Q: What does r2SCAN+rVV10 give for rhombohedral Zn(NO$_3$)$_2$ (R-3)?
A: The total spin moment is 0.00 μB/formula unit.

Q: What does DFT (r2SCAN) give for monoclinic LaCu$_5$Si (C2/m)?
A: The total spin moment is 0.00 μB/formula unit.

Task: estimate the DFT (r2SCAN) result for cubic Sc$_3$TiPd$_4$Sb$_4$ (P-43m) (remark: the magnetic order is undecided).
Answer: total spin moment 0.91 μB/formula unit

Q: What does DFT-PBE give for monoclinic Na$_2$MnSiO$_4$ (Pc)?
A: The total spin moment is 0.00 μB/formula unit.

Task: estimate the DFT (r2SCAN) result for triclinic Sr₂MnAlS₅ (P1).
Answer: total spin moment 0.00 μB/formula unit

Q: What does DFT (r2SCAN) give for rhombohedral Hf$_2$HgC (R-3m)?
A: The total spin moment is 0.00 μB/formula unit.

Task: estimate the r2SCAN+SOC result for TaVSSe3 (P3m1) (remark: another spin order may be lower).
Answer: total spin moment 1.20 μB/formula unit

Task: estimate the hybrid DFT (HSE06) result for V2Al (I4/mcm) (remark: another spin order may be lower).
Answer: total spin moment 1.08 μB/formula unit

Task: estimate the WC result for MoCdInF6 (P312) (remark: another spin order may be lower).
Answer: total spin moment 3.00 μB/formula unit

Task: estimate the DFT (r2SCAN) result for famatinite-type InGa$_3$P$_4$.
Answer: total spin moment 0.00 μB/formula unit

Task: estimate the DFT (r2SCAN) result for orthorhombic Cs$_2$Li$_2$HfTe$_4$ (C222).
Answer: total spin moment 0.00 μB/formula unit

Q: What does r2SCAN+rVV10 give for rhombohedral CrSiTe$_3$ (R-3)?
A: The total spin moment is 3.0 μB/formula unit.